DFT results

Within DFT-r2SCAN, a trigonal Sr3RhTi2O9(0001) slab (#164) (outermost layer a half layer of Rh, subsurface SrO3) is found to have a work function φ of 4.45 eV. Within DFT-PBEsol, a hexagonal MgHfO2(10-13) slab (#194) is found to have a work function φ of 3.73 eV.